Task: estimate the r2SCAN result for TiCuAs2 (space group P4/nmm).
Answer: field gradient Vzz (Ti) -0.82 ×10²¹ V/m², field gradient's asymmetry (Ti) 0.00, quadrupole coupling size (Ti) 4.89 MHz, highest NQR line (Ti) 1.05 MHz, field gradient Vzz (Cu) 0.89 ×10²¹ V/m² and field gradient's asymmetry (Cu) 0.00

Q: What does r2SCAN give for Mg3Ir4Ge4 (space group Immm)?
A: The field gradient Vzz (Ge) is -12.7 ×10²¹ V/m², the field gradient's asymmetry (Ge) is 0.46, the quadrupole coupling size (Ge) is 60.0 MHz and the highest NQR line (Ge) is 9.83 MHz.

Task: estimate the r²SCAN+rVV10 result for CaAgBiTe3 (space group P2_1/m).
Answer: field gradient Vzz (Ag) 2.56 ×10²¹ V/m², field gradient's asymmetry (Ag) 0.11, field gradient Vzz (Ca) 0.95 ×10²¹ V/m², field gradient's asymmetry (Ca) 0.88, quadrupole coupling size (Ca) 0.938 MHz and highest NQR line (Ca) 0.184 MHz

Q: What does r2SCAN give for Y2HfCo2 (space group Immm)?
A: The field gradient Vzz (Co) is -1.83 ×10²¹ V/m², the field gradient's asymmetry (Co) is 0.98, the quadrupole coupling size (Co) is 18.6 MHz and the highest NQR line (Co) is 3.57 MHz.

Q: What does r2SCAN give for Sr3GaAlSi2 (space group Imm2)?
A: The field gradient Vzz (Ga) is -3.36 ×10²¹ V/m², the field gradient's asymmetry (Ga) is 0.56, the quadrupole coupling size (Ga) is 13.9 MHz, the highest NQR line (Ga) is 7.30 MHz, the field gradient Vzz (Al) is 1.17 ×10²¹ V/m² and the field gradient's asymmetry (Al) is 0.66.

Task: estimate the r²SCAN+rVV10 result for Ba4PHS2 (space group Imma).
Answer: field gradient Vzz (P) -0.94 ×10²¹ V/m², field gradient's asymmetry (P) 0.55, field gradient Vzz (H) 0.014 ×10²¹ V/m², field gradient's asymmetry (H) 0.21, quadrupole coupling size (H) 0.0009 MHz and highest NQR line (H) 0.0008 MHz

Q: What does r²SCAN+rVV10 give for Rb2HoYSe4 (space group P2/m)?
A: The field gradient Vzz (Y) is 1.34 ×10²¹ V/m² and the field gradient's asymmetry (Y) is 0.09.

Q: What does r2SCAN give for NaAgGa2S4 (space group I-4)?
A: The field gradient Vzz (S) is -10.6 ×10²¹ V/m², the field gradient's asymmetry (S) is 0.73, the quadrupole coupling size (S) is 17.9 MHz and the highest NQR line (S) is 9.69 MHz.

Task: estimate the r2SCAN result for Y6MoO12 (space group R-3).
Answer: field gradient Vzz (Y) -13.6 ×10²¹ V/m², field gradient's asymmetry (Y) 0.38, field gradient Vzz (Mo) 6.12 ×10²¹ V/m², field gradient's asymmetry (Mo) 0.00, quadrupole coupling size (Mo) 3.25 MHz and highest NQR line (Mo) 0.976 MHz

Task: estimate the r²SCAN+rVV10 result for C7H11MnN2O4P (space group P2_1).
Answer: field gradient Vzz (Mn) 4.29 ×10²¹ V/m², field gradient's asymmetry (Mn) 0.25, quadrupole coupling size (Mn) 34.2 MHz, highest NQR line (Mn) 10.2 MHz, field gradient Vzz (P) 0.48 ×10²¹ V/m² and field gradient's asymmetry (P) 0.46

Task: estimate the r2SCAN result for RbNdP4O12 (space group P21/c).
Answer: field gradient Vzz (Rb) -3.73 ×10²¹ V/m², field gradient's asymmetry (Rb) 0.55, quadrupole coupling size (Rb) 12.0 MHz and highest NQR line (Rb) 6.31 MHz

Task: estimate the r²SCAN+rVV10 result for NaTlSrCl6 (space group P-31c).
Answer: field gradient Vzz (Na) 0.128 ×10²¹ V/m², field gradient's asymmetry (Na) 0.00, quadrupole coupling size (Na) 0.322 MHz, highest NQR line (Na) 0.161 MHz, field gradient Vzz (Tl) 0.95 ×10²¹ V/m² and field gradient's asymmetry (Tl) 0.00

Q: What does r2SCAN give for K3Tl3PbO8 (space group R-3m)?
A: The field gradient Vzz (K) is -3.52 ×10²¹ V/m², the field gradient's asymmetry (K) is 0.56, the quadrupole coupling size (K) is 5.14 MHz, the highest NQR line (K) is 2.70 MHz, the field gradient Vzz (Tl) is 14.8 ×10²¹ V/m² and the field gradient's asymmetry (Tl) is 0.03.

Q: What does r²SCAN+U give for In2UBr2Cl4 (space group C2/m)?
A: The field gradient Vzz (In) is -1.56 ×10²¹ V/m², the field gradient's asymmetry (In) is 0.72, the quadrupole coupling size (In) is 29.1 MHz, the highest NQR line (In) is 4.64 MHz, the field gradient Vzz (Br) is 12.2 ×10²¹ V/m² and the field gradient's asymmetry (Br) is 0.67.

Task: estimate the r2SCAN result for YSc3O6 (space group Ia-3).
Answer: field gradient Vzz (Y) 13.1 ×10²¹ V/m², field gradient's asymmetry (Y) 0.00, field gradient Vzz (Sc) -1.83 ×10²¹ V/m², field gradient's asymmetry (Sc) 0.40, quadrupole coupling size (Sc) 9.73 MHz and highest NQR line (Sc) 2.05 MHz

Q: What does r2SCAN give for LaNiAg (space group Cmcm)?
A: The field gradient Vzz (La) is 3.62 ×10²¹ V/m², the field gradient's asymmetry (La) is 0.21, the quadrupole coupling size (La) is 18.0 MHz, the highest NQR line (La) is 3.85 MHz, the field gradient Vzz (Ni) is 5.26 ×10²¹ V/m² and the field gradient's asymmetry (Ni) is 0.48.

Task: estimate the r2SCAN result for Lu2S3 (space group R-3c).
Answer: field gradient Vzz (Lu) 1.22 ×10²¹ V/m², field gradient's asymmetry (Lu) 0.00, quadrupole coupling size (Lu) 103 MHz, highest NQR line (Lu) 22.1 MHz, field gradient Vzz (S) -2.54 ×10²¹ V/m² and field gradient's asymmetry (S) 0.21

Q: What does r2SCAN give for SrRh6B4 (space group P6/mmm)?
A: The field gradient Vzz (Sr) is 9.05 ×10²¹ V/m², the field gradient's asymmetry (Sr) is 0.00, the quadrupole coupling size (Sr) is 66.7 MHz, the highest NQR line (Sr) is 11.1 MHz, the field gradient Vzz (Rh) is 3.63 ×10²¹ V/m² and the field gradient's asymmetry (Rh) is 0.61.

Task: estimate the r²SCAN+rVV10 result for Rb3LiPu2S6 (space group C2/m).
Answer: field gradient Vzz (Li) 0.045 ×10²¹ V/m², field gradient's asymmetry (Li) 0.70, quadrupole coupling size (Li) 0.044 MHz and highest NQR line (Li) 0.024 MHz

Task: estimate the r2SCAN result for Ca3Zn9Al2 (space group Immm).
Answer: field gradient Vzz (Al) -1.22 ×10²¹ V/m², field gradient's asymmetry (Al) 0.67, quadrupole coupling size (Al) 4.34 MHz and highest NQR line (Al) 1.21 MHz

Q: What does r2SCAN give for Ca2ScPd4Ga3 (space group P-4m2)?
A: The field gradient Vzz (Ca) is 0.98 ×10²¹ V/m², the field gradient's asymmetry (Ca) is 0.49, the quadrupole coupling size (Ca) is 0.964 MHz, the highest NQR line (Ca) is 0.201 MHz, the field gradient Vzz (Sc) is 2.05 ×10²¹ V/m² and the field gradient's asymmetry (Sc) is 0.00.

Q: What does r²SCAN+U give for Sr3NiFe2O9 (space group P-3m1)?
A: The field gradient Vzz (Ni) is 0.14 ×10²¹ V/m², the field gradient's asymmetry (Ni) is 0.00, the quadrupole coupling size (Ni) is 0.560 MHz, the highest NQR line (Ni) is 0.280 MHz and the field gradient Vzz (Fe) is 0.00 ×10²¹ V/m².

Task: estimate the r2SCAN result for SrRhZnGa (space group R3m).
Answer: field gradient Vzz (Sr) -8.09 ×10²¹ V/m², field gradient's asymmetry (Sr) 0.00, quadrupole coupling size (Sr) 59.7 MHz, highest NQR line (Sr) 9.94 MHz, field gradient Vzz (Rh) 7.54 ×10²¹ V/m² and field gradient's asymmetry (Rh) 0.00

Task: estimate the r2SCAN result for Ti2Si2AsSe (space group P4mm).
Answer: field gradient Vzz (Se) 1.98 ×10²¹ V/m² and field gradient's asymmetry (Se) 0.00